DFT results

| Compound | Functional | Result |
|---|---|---|
| I41md NbAs(001) on I-42m Cu2CdGeTe4(001) | r²SCAN+rVV10 | smallest cross-interface atomic separation 2.65 Å |
| PdCoO2(0001) [R-3m]/AlSb(111)B [F-43m] junction, lattice match 2 | r²SCAN+rVV10 | smallest cross-interface atomic separation 2.34 Å; dipole potential step across the interface -0.605 eV |
| MoP2(010) [Cmc21]/Zn2PN3(100) [Cmc21] junction | r²SCAN+rVV10 | smallest cross-interface atomic separation 1.77 Å; dipole potential step across the interface 0.69 eV |
| RhSi(100) [P213]/BaSnO3(100) [Pm-3m] junction | r²SCAN+rVV10 | smallest cross-interface atomic separation 1.72 Å; dipole potential step across the interface 0.373 eV |
| Ir(100) [Fm-3m]/CaHCl(001) [P4/nmm] junction | r²SCAN+rVV10 | smallest cross-interface atomic separation 2.42 Å; dipole potential step across the interface 1.28 eV |
| Nb5Se4(100) [I4/m]/BaF2(110) [Fm-3m] junction | r²SCAN+rVV10 | smallest cross-interface atomic separation 3.18 Å; dipole potential step across the interface 0.141 eV |
| Pm-3m NbIr3(100) on P-3m1 SrZn2P2(10-11) | r²SCAN+rVV10 | smallest cross-interface atomic separation 2.33 Å; dipole potential step across the interface 2.01 eV |
| YOF(01-12) [R-3m]/Si(111) [Fd-3m] junction, lattice match 2 | r²SCAN+rVV10 | smallest cross-interface atomic separation 1.69 Å |
| PtSi(011) [Pnma]/MgAl2Se4(0001) [R-3m] junction | r²SCAN+rVV10 | smallest cross-interface atomic separation 2.89 Å; dipole potential step across the interface 0.92 eV |
| Hf5Te4(100) [I4/m]/ZnTiO3(10-14) [R-3] junction | r²SCAN+rVV10 | smallest cross-interface atomic separation 2.05 Å; dipole potential step across the interface -0.76 eV |
| Pn-3m SiC2N4(110) on I4/mmm Bi2O2Se(101) | r²SCAN+rVV10 | smallest cross-interface atomic separation 2.55 Å |
| Fe(100) [Im-3m]/HoNiSb(100) [F-43m] junction | r²SCAN+rVV10 | smallest cross-interface atomic separation 2.38 Å; dipole potential step across the interface 0.27 eV |
| BiPO4(10-10) [P3121]/CuGaS2(101) [I-42d] junction | r²SCAN+rVV10 | smallest cross-interface atomic separation 1.85 Å |
| Hf(0001) [P63/mmc]/Ba2SnO4(001) [I4/mmm] junction | r²SCAN+rVV10 | smallest cross-interface atomic separation 2.03 Å; dipole potential step across the interface 4.00 eV |
| Ga2AsP(001) [P-4m2] [zincblende (100)]/La4Ti3O12(10-14) [R-3] junction | r²SCAN+rVV10 | smallest cross-interface atomic separation 1.86 Å |
| R-3 SbI3(0001) on Fd-3m Si(111) | r²SCAN+rVV10 | smallest cross-interface atomic separation 2.51 Å |
| NiAs(10-10) [P63/mmc]/GaAs(110) [F-43m] junction | r²SCAN+rVV10 | smallest cross-interface atomic separation 2.41 Å; dipole potential step across the interface 0.29 eV |
| NbSe2(0001) [P63/mmc]/Ag3AsS4(110) [Pmn21] junction | r²SCAN+rVV10 | smallest cross-interface atomic separation 2.68 Å; dipole potential step across the interface 0.0555 eV |
| Y5Si3(10-10) [P63/mcm]/Ca2SnO4(010) [Pbam] junction | r²SCAN+rVV10 | smallest cross-interface atomic separation 2.07 Å; dipole potential step across the interface -1.05 eV |
| Ni2Si(001) [Pnma]/RuSi(100) [P213] junction | r²SCAN+rVV10 | smallest cross-interface atomic separation 2.19 Å; dipole potential step across the interface -0.10 eV |
| P4/mmm CoPt(001) on Cmc21 SrBi2Ta2O9(100) | r²SCAN+rVV10 | smallest cross-interface atomic separation 1.92 Å; dipole potential step across the interface -1.28 eV |
| Pt(100) [Fm-3m]/ScN(100) [Fm-3m] junction | r²SCAN+rVV10 | smallest cross-interface atomic separation 2.09 Å; dipole potential step across the interface 2.25 eV |
| Pm-3m ScPt3(100) on P21/c HfO2(111) | r²SCAN+rVV10 | smallest cross-interface atomic separation 2.00 Å; dipole potential step across the interface 0.214 eV |
| P6/mmm NbAu2(10-10) on Pnma GeSe(100) | r²SCAN+rVV10 | smallest cross-interface atomic separation 2.56 Å; dipole potential step across the interface -0.06 eV |
| NbSi2(0001) [P6222]/BaTe3(101) [P-421m] junction | r²SCAN+rVV10 | smallest cross-interface atomic separation 2.65 Å; dipole potential step across the interface -0.52 eV |
| FeNi3(110) [Pm-3m]/PbSe(110) [Fm-3m] junction | r²SCAN+rVV10 | smallest cross-interface atomic separation 2.38 Å |
| Pb(111) [Fm-3m]/K2PtCl6(111) [Fm-3m] junction | r²SCAN+rVV10 | smallest cross-interface atomic separation 2.99 Å; dipole potential step across the interface -1.15 eV |
| ThP(100) [Fm-3m]/BN(100) [F-43m] junction | r²SCAN+rVV10 | smallest cross-interface atomic separation 2.28 Å; dipole potential step across the interface -3.91 eV |
| P6/mmm HfB2(0001) on Fm-3m Cs2GeF6(111) | r²SCAN+rVV10 | smallest cross-interface atomic separation 1.98 Å; dipole potential step across the interface 3.15 eV |
| Ag(100) [Fm-3m]/Ba4As2O(001) [I4/mmm] junction | r²SCAN+rVV10 | smallest cross-interface atomic separation 2.81 Å; dipole potential step across the interface 1.76 eV |
| Si(111) [Fd-3m]/Al5C3N(0001) [P63/mmc] junction | r²SCAN+rVV10 | smallest cross-interface atomic separation 1.97 Å |
| Hf(0001) [P63/mmc]/Si(100) [Fd-3m] junction | r²SCAN+rVV10 | smallest cross-interface atomic separation 2.61 Å; dipole potential step across the interface 0.0300 eV |